DFT results

CuYTe2 (R3m) by HSE06+D3(BJ) => conventional cell volume (hexagonal axes, 12 atoms) 368.7 Å³
Hf₃Zr₂TiGe₃ (Amm2, No. 38) by r2SCAN meta-GGA => conventional cell volume 344.2 Å³, number of atoms in the cell 18